Computed values

With SevenNet-l3i5 (machine-learned potential), we obtain for the (11-20) surface of InAl4N2P3 (space group R3m) (3.6 Å film) a surface energy of 0.47 J/m2.
With r²SCAN, we obtain for PtZn₈Ga₂ (space group C2/m, No. 12) an absorption of a small sphere in water (400 to 700 nm) of 8.4 μm²/μm³ and an absorption of a small sphere in water (700 to 1350 nm) of 2.3 μm²/μm³.
Calculations on AgMgGe₂O₆ (space group C2/c, No. 15) with r²SCAN yield a mean Bader charge (Ag) of 1.07 e, a mean Bader charge (Mg) of 1.78 e, a mean Bader charge (Ge) of 2.45 e and a mean Bader charge (O) of -1.29 e.
Calculations on Cu vacancy in YCuSe2 (space group C2/m) with HSE06 yield a transition level above valence band (0/-1) of 0.04 eV and a transition level below conduction band (0/-1) of 1.93 eV.
Calculations on SrPbSO₆ (space group P312, No. 149) with HSE06 yield a calculated band gap of 3.07 eV.
Calculations on La5Fe3Al2 (space group I213) with r²SCAN yield a largest spin moment within a sphere of 2.36 μB.
Calculations on electrons in IrSbS4 (space group C2/m) with HSE06 + spin-orbit coupling yield a Seebeck coefficient at 300 K (doping 1e+18 per cm³) of -474 μV/K, a Seebeck coefficient at 300 K (doping 1e+19 per cm³) of -291 μV/K, a Seebeck coefficient at 300 K (doping 1e+20 per cm³) of -178 μV/K and a Seebeck coefficient at 300 K (doping 1e+21 per cm³) of -95 μV/K.
Calculations on Ga3O3(PO4) (space group R3m) (at 300 K) with r²SCAN yield a cubic forces at classical thermal displacements percent of harmonic of 14, a four phonon percent of heat carrying phonons scattering of 26 and a tunnelling percent of conductivity of 5.
With rMS-RPBEl, we obtain for the (112̄0) face of CaAu₂AgAl₂ (space group P3̄m1, No. 164) (8.9 Å thick film) (remark: doubtful: it includes the strain energy of another functional's geometry) a surface energy of 0.99 J/m2.
With r²SCAN, we obtain for GdBiO₄ (space group C2/c, No. 15) (at 300 kelvin) a lattice thermal conductivity of 4.5 W/(m K), an isotopically pure lattice thermal conductivity of 4.5 W/(m K), a lattice thermal conductivity in 100 nm grains of 3.1 W/(m K), a lattice thermal diffusivity of 1.8 mm²/s, an isochoric heat capacity of 2.46 MJ/(m³ K) and a heat capacity weighted anharmonic linewidth percent of frequency of 2.5.
With PBEsol, we obtain for In₂SnTeO₈ (space group Cmmm, No. 65) a volume of 12.5 Å³/atom.
With r²SCAN with HSE06 band edges, we obtain for the Pdᵢ defect in B-Ta₂O₅ (space group C2/c, No. 15) (remark: further charges may be stable) an emission width at 300 K (electron capture at charge +3) of 0.65 eV.
Calculations on Y2MnO4(AsO4) (space group I-4m2) (at 300 K) with r²SCAN+U yield a lattice thermal conductivity within one 100 nm grain (a) of 5.9 W/(m K), a lattice thermal conductivity within one 100 nm grain (b) of 5.9 W/(m K) and a lattice thermal conductivity within one 100 nm grain (c) of 9.3 W/(m K).
With HSE06 + spin-orbit coupling, we obtain for p-type transport in rhombohedral BaCeO₃ a highest power factor over relaxation time (300 K) of 12 ×10¹⁰ W/(m K² s), a highest power factor over relaxation time (600 K) of 33 ×10¹⁰ W/(m K² s) and a highest power factor over relaxation time (900 K) of 49 ×10¹⁰ W/(m K² s).
With r²SCAN, we obtain for BaPd₂Si₂ (space group C2/c, No. 15) a quadrupole coupling size (Pd) of 105 MHz, a highest NQR line (Pd) of 27.9 MHz, a field gradient Vzz (Si) of -3.11 ×10²¹ V/m² and a field gradient's asymmetry (Si) of 0.86.
With r²SCAN + spin-orbit coupling, we obtain for Li₃Mg₂NbO₆ (space group Fddd, No. 70) a valence spin splitting of 0.00 meV, a valence spin splitting coefficient α of 0.00 eV Å, a conduction spin splitting of 0.00 meV and a conduction spin splitting coefficient α of 0.00 eV Å.